DFT results

Calculations on MgMn4Sn (F-43m) with r2SCAN yield a unit cell volume (Z = 4) of 314.8 Å³.
With PBEsol, we obtain for cubic VMnCr4O8 (F-43m) (remark: not the ground state) a volume of the conventional unit cell of 586.1 Å³ and a number of formula units Z of 4.
Calculations on tetragonal TiW3 (P4/mmm) with PBEsol yield a unit cell volume of 62.13 Å³ and a number of atoms in the cell of 4.
Calculations on orthorhombic Ca2Ge with rev-vdW-DF2 yield a volume of the conventional unit cell of 326.4 Å³ and a number of formula units Z of 4.
With r2SCAN, we obtain for tetragonal GaRu5Ta4 (P4/mmm) a cell volume (Z = 1) of 153.0 Å³.
With r2SCAN, we obtain for monoclinic Ru2ZrO5 (P21/c) a cell volume (64 atoms) of 718.1 Å³.
Calculations on orthorhombic ordered SnZr0.5Ti0.5O3 (Pmm2) with SevenNet-l3i5 (machine-learned potential) yield a conventional cell volume of 141.4 Å³ and a number of atoms in the cell of 10.
Calculations on tetragonal SrZnC2O6 (P-4n2) with LDA yield a unit cell volume of 253.2 Å³ and a number of atoms in the cell of 20.
Calculations on trigonal ordered Si1.5Ge0.5C (P3m1) with PBE yield a unit cell volume of 79.41 Å³ and a number of atoms in the cell of 6.
With r2SCAN+D4, we obtain for rhombohedral BaAsO3 (R3m) a conventional cell volume (hexagonal axes, 30 atoms) of 526.9 Å³.
Calculations on Ni3GeN (Pm-3m) with r2SCAN yield a volume of the conventional unit cell (Z = 1) of 54.05 Å³ and a volume per atom of 10.81 Å³.
With LDA, we obtain for monoclinic Cd2Sn2As2BiSb (C2) a volume of the conventional unit cell of 497.8 Å³ and a number of atoms in the cell of 16.
Calculations on triclinic Sn2Ba7Li2P12O40 (P-1) with vdW-DF-cx yield a volume of the conventional unit cell (Z = 1) of 874.6 Å³.
Calculations on HfO2 (Pbca) with r2SCAN+SOC yield a cell volume of 312.8 Å³ and a number of atoms in the cell of 24.
Calculations on GeZnSeTe (P-6m2) with LDA yield a unit cell volume (Z = 2) of 223.1 Å³.
With HISS+SOC, we obtain for Cd4SSe2Te (R3m) a volume of the conventional unit cell (hexagonal axes) of 696.9 Å³, a number of formula units Z of 3 and a volume per atom of 29.04 Å³.
With PET-OMAD-S (machine-learned potential), we obtain for hexagonal PbV6Ge (P-6m2) a unit-cell volume of 114.8 Å³ and a number of atoms in the cell of 8.
Calculations on monoclinic C5H11N (P21/c) with r2SCAN+rVV10 yield a unit-cell volume (68 atoms) of 507.3 Å³.
Calculations on tetragonal B2Sb3N4P (I-4m2) with PET-OMAD-S (machine-learned potential) yield a unit cell volume of 268.2 Å³ and a number of atoms in the cell of 20.
With r2SCAN, we obtain for hexagonal AuGdGe (P63mc) a conventional cell volume of 128.4 Å³, a number of formula units Z of 2 and a volume per atom of 21.40 Å³.
Calculations on trigonal Mn2CuO6 (P-31m) with r2SCAN+U+rVV10 yield a conventional cell volume of 92.97 Å³ and a number of formula units Z of 1.
With r2SCAN, we obtain for kyawthuite (BiSbO4) a unit cell volume of 316.1 Å³, a number of atoms in the cell of 24 and a volume per atom of 13.17 Å³.
With r2SCAN, we obtain for LaPdSn2 (P4/nmm) a volume of the conventional unit cell of 209.9 Å³ and a number of atoms in the cell of 8.
With r2SCAN, we obtain for orthorhombic CrO2 (Pbca) a conventional cell volume of 235.7 Å³ and a number of formula units Z of 8.